Simulation summary

Within r2SCAN meta-GGA, YCoGe2 (space group #63) is found to have a rigidity modulus of 44.7 GPa, a tensile modulus of 119 GPa, a negative ratio of transverse to axial strain of 0.33, a ρ_calc of 6.95 g/cm3, a bulk modulus −V(∂P/∂V) of 114 GPa and an A_U of 0.31.